{"compound": "PdSnBi2", "space_group": "Cmmm", "system": "on the lattice of PdSnSb2", "method": "PBEsol+DMFT", "electronic specific heat coefficient [mJ/(mol K²)]": 5.072}
{"compound": "full-Heusler TiCo2Ge", "system": "(110) biaxial strain, ε = +1%", "method": "PBEsol+DMFT", "electronic specific heat coefficient [mJ/(mol K²)]": 26.280}
{"compound": "Y4CuTeSe2", "space_group": "#10", "method": "r2SCAN+rVV10", "distance to the convex hull [meV per atom]": 67, "cohesive energy per atom [eV atom⁻¹]": 5.12, "density of states at the Fermi energy [per eV per atom]": 0.57, "bare Sommerfeld coefficient [mJ/(mol K²)]": 10.80, "D_calc [g cm⁻³]": 5.85, "formation energy E_f calculated with spin–orbit coupling (SOC) [eV atom⁻¹]": -1.441}
{"compound": "Pb(OH)Br", "space_group": "Pnma", "method": "DFT (r2SCAN)", "vibrational entropy S_vib at T = 50 K [J/(mol K)]": 29.6, "vibrational entropy S_vib at T = 100 K [J/(mol K)]": 61.2, "vibrational entropy S_vib at T = 200 K [J/(mol K)]": 104.0, "vibrational entropy S_vib at T = 298 K [J/(mol K)]": 134.0, "vibrational entropy S_vib at T = 600 K [J/(mol K)]": 192.4, "vibrational entropy S_vib at T = 1000 K [J/(mol K)]": 238.0}